Calculations on ordered W<sub>0.125</sub>Mo<sub>0.875</sub> (R-3m, #166) with r2SCAN yield a calculated band gap with spin-orbit coupling of 0.00 eV.
Calculations on K<sub>6</sub>SnF<sub>12</sub> (R-3, #148) with r2SCAN yield a calculated band gap with spin-orbit coupling of 0.00 eV.
Calculations on Mg9Sn5 (R-3) with r2SCAN yield a calculated band gap with spin-orbit coupling of 0.00 eV.
With r2SCAN, we obtain for Ti<sub>3</sub>V<sub>3</sub>Ir<sub>2</sub> (R32, #155) a calculated band gap with spin-orbit coupling of 0.00 eV.
With HSE06, we obtain for InMo3S3 (P63/m) a calculated band gap with spin-orbit coupling of 0.00 eV.
Calculations on Pd<sub>4</sub>AgAu (P2/c, #13) with r2SCAN yield a calculated band gap with spin-orbit coupling of 0.00 eV.
With r2SCAN, we obtain for MnFe2Pt (I4/mmm) a calculated band gap with spin-orbit coupling of 0.00 eV.
Calculations on TaPd6Sn (P4/mmm) with r2SCAN yield a calculated band gap with spin-orbit coupling of 0.00 eV.